Formula & Symmetry & Functional & Result \\
\hline
tetragonal yttrium iron ruthenium silicide Y$_{2}$FeRuSi$_{2}$ & No. 115 & r2SCAN & V$_{zz}$(Y) -3.90 ×10²¹ V/m²; η$_{Q}$(Y) 0.30; V$_{zz}$(Fe) -4.67 ×10²¹ V/m²; η$_{Q}$(Fe) 0.18; V$_{zz}$(Ru) -1.42 ×10²¹ V/m²; η$_{Q}$(Ru) 0.46 \\
trigonal magnesium antimonide Mg$_{3}$Sb$_{2}$ & No. 164 & r2SCAN+rVV10 & V$_{zz}$(Sb) 3.16 ×10²¹ V/m²; η$_{Q}$(Sb) 0.00; magnitude of the Sb quadrupole coupling constant 41.5 MHz; maximum antimony nuclear quadrupole resonance (NQR) frequency 12.4 MHz \\
tetragonal Rh$_{5}$Zn$_{2}$SiB$_{2}$ & No. 127 & r2SCAN & V$_{zz}$(Zn) 2.61 ×10²¹ V/m²; η$_{Q}$(Zn) 0.70; magnitude of the Zn quadrupole coupling constant 7.70 MHz; maximum zinc nuclear quadrupole resonance (NQR) frequency 2.14 MHz; V$_{zz}$(Si) 3.22 ×10²¹ V/m²; η$_{Q}$(Si) 0.00 \\
tetragonal CsPbBrCl$_{2}$ & No. 127 & r2SCAN+rVV10 & V$_{zz}$(Cs) 5.61 ×10²¹ V/m²; η$_{Q}$(Cs) 0.61; magnitude of the Cs quadrupole coupling constant 0.466 MHz; maximum cesium nuclear quadrupole resonance (NQR) frequency 0.096 MHz; V$_{zz}$(Pb) 0.48 ×10²¹ V/m²; η$_{Q}$(Pb) 0.00 \\
FeIr5Al4 & P4/mmm & r2SCAN & V$_{zz}$(Fe) -0.79 ×10²¹ V/m²; η$_{Q}$(Fe) 0.00 \\
tetragonal intermetallic La$_{2}$CoInSn & No. 123 & r2SCAN & V$_{zz}$(La) 16.2 ×10²¹ V/m²; η$_{Q}$(La) 0.59; magnitude of the La quadrupole coupling constant 80.7 MHz; maximum lanthanum nuclear quadrupole resonance (NQR) frequency 16.7 MHz; V$_{zz}$(Co) -15.7 ×10²¹ V/m²; η$_{Q}$(Co) 0.00 \\
rhombohedral intermetallic Sc$_{4}$AgAu$_{3}$ & No. 166 & r2SCAN & V$_{zz}$(Ag) -1.65 ×10²¹ V/m²; η$_{Q}$(Ag) 0.00 \\
tetragonal strontium tin arsenide Sr$_{2}$SnAs$_{2}$ & No. 127 & r2SCAN+rVV10 & V$_{zz}$(Sr) 2.39 ×10²¹ V/m²; η$_{Q}$(Sr) 0.15; magnitude of the Sr quadrupole coupling constant 17.6 MHz; maximum strontium nuclear quadrupole resonance (NQR) frequency 2.93 MHz; V$_{zz}$(Sn) -26.4 ×10²¹ V/m²; η$_{Q}$(Sn) 0.00 \\